First-principles data

monoclinic SrRaI<sub>4</sub> (space group P2<sub>1</sub>) by HSEsol => unit-cell volume 540.4 Å³, number of formula units Z 2
TaZrMn4 (space group F-43m) by SevenNet-l3i5 (machine-learned potential) => unit-cell volume 335.8 Å³, number of formula units Z 4, volume per atom 13.99 Å³
orthorhombic Sn<sub>2</sub>Rh<sub>4</sub>VNb (space group Cmmm) by r²SCAN (remark: not the ground state) => unit-cell volume (16 atoms) 251.4 Å³
hexagonal TiRbBr<sub>3</sub> (space group P6<sub>3</sub>/mmc) by r²SCAN => unit-cell volume (10 atoms) 311.8 Å³, volume per atom 31.18 Å³
fluorite-type LaH<sub>2</sub> (space group Fm-3m) by LAK => unit-cell volume (Z = 4) 189.2 Å³
tetragonal CuScMg<sub>2</sub> (space group I4/mmm) by PET-OMat-S (machine-learned potential) => unit-cell volume 314.6 Å³, number of atoms in the cell 16, volume per atom 19.67 Å³
tetragonal Ga<sub>2</sub>InB<sub>2</sub>N<sub>5</sub> (space group I-4m2) by PET-MAD-S 1.6 (machine-learned potential) => unit-cell volume (20 atoms) 191.4 Å³
orthorhombic Pb<sub>3</sub>SnC<sub>2</sub>Ge<sub>2</sub> (space group Pmm2) by SOGGA => unit-cell volume (8 atoms) 188.3 Å³, volume per atom 23.54 Å³
orthorhombic NbLiO<sub>3</sub> (space group Amm2) by MACE-MPA-0 (machine-learned potential) => unit-cell volume 131.0 Å³, number of formula units Z 2, volume per atom 13.10 Å³
hexagonal BiAuBa (space group P6<sub>3</sub>/mmc) by GGA-PBEsol => unit-cell volume 191.4 Å³, number of formula units Z 2
Cs2CuH5 (space group I4mm) by r²SCAN => unit-cell volume 348.2 Å³, number of atoms in the cell 16
monoclinic Fe<sub>2</sub>Co<sub>2</sub>PbBaF<sub>12</sub> (space group Cc) by HSE => unit-cell volume 1099 Å³, number of formula units Z 4
trigonal CaAs<sub>2</sub>O<sub>6</sub> (space group P-31m) by r²SCAN => unit-cell volume 103.4 Å³, number of atoms in the cell 9
LiScSn2O6 (space group R3) by SevenNet-0+D3(BJ) (machine-learned potential) => unit-cell volume (hexagonal axes) 347.4 Å³, number of formula units Z 3, volume per atom 11.58 Å³
rhombohedral SnGeSSe (space group R3m) by PET-OMAD-S (machine-learned potential) => unit-cell volume (hexagonal axes) 273.5 Å³, number of formula units Z 3, volume per atom 22.79 Å³
Bi2InNbO7 (space group Imma) by r²SCAN => unit-cell volume (Z = 4) 605.4 Å³, volume per atom 13.76 Å³
PF3 (space group R3m) by HSE06+D3 => unit-cell volume (hexagonal axes) 954.0 Å³, number of atoms in the cell 36
cubic AcLa<sub>7</sub> (space group Fm-3m) by GGA-PBEsol => unit-cell volume 1113 Å³, number of formula units Z 4
trigonal TiHf<sub>2</sub>Se<sub>6</sub> (space group P-31m) by HSE06+D3 => unit-cell volume 219.9 Å³, number of atoms in the cell 9
hexagonal PtPd<sub>2</sub>Ca<sub>3</sub>P<sub>3</sub> (space group P-62m) by r²SCAN => unit-cell volume 178.9 Å³, number of atoms in the cell 9
Gd3BiO4Br4 (space group Amm2) by r²SCAN => unit-cell volume (24 atoms) 517.2 Å³, volume per atom 21.55 Å³
orthorhombic AlAgMoTi (space group Pmmm) by SevenNet-0 (machine-learned potential) (remark: doubtful: it relaxed to a cell whose proportions differ from the given one's by over 8%) => unit-cell volume 62.96 Å³, number of atoms in the cell 4
monoclinic KRbI<sub>2</sub>O<sub>4</sub>F<sub>4</sub> (space group P2<sub>1</sub>) by r2SCAN+rVV10 => unit-cell volume 413.5 Å³, number of formula units Z 2
tetragonal Ga<sub>3</sub>LiAs<sub>2</sub>Se<sub>2</sub> (space group P-4m2) by r2SCAN+rVV10 => unit-cell volume (Z = 1) 181.4 Å³
hexagonal ZnS (space group P6<sub>3</sub>mc) by HSE => unit-cell volume 637.5 Å³, number of formula units Z 16, volume per atom 19.92 Å³
monoclinic CuCs<sub>3</sub>O<sub>3</sub> (space group P2<sub>1</sub>/c) by r2SCAN+U => unit-cell volume 640.1 Å³, number of formula units Z 4
Pb5SSeTe3 (space group I4mm) by LDA => unit-cell volume 609.8 Å³, number of formula units Z 2
tetragonal GaB<sub>2</sub>N<sub>2</sub>P (space group I-4m2) by LDA => unit-cell volume (12 atoms) 112.2 Å³, volume per atom 9.354 Å³
orthorhombic MgCu<sub>2</sub>SiSeS<sub>3</sub> (space group Pmn2<sub>1</sub>) by r²SCAN => unit-cell volume 309.4 Å³, number of formula units Z 2
orthorhombic IrCa<sub>2</sub>Si (space group Amm2) by rev-vdW-DF2 => unit-cell volume 190.3 Å³, number of formula units Z 2
rhombohedral S (space group R-3) by r2SCAN+D3(BJ) => unit-cell volume (hexagonal axes, 18 atoms) 418.4 Å³, volume per atom 23.24 Å³
LuAuTe2 (space group R-3m) by OFR2 => unit-cell volume (hexagonal axes) 412.5 Å³, number of atoms in the cell 12, volume per atom 34.38 Å³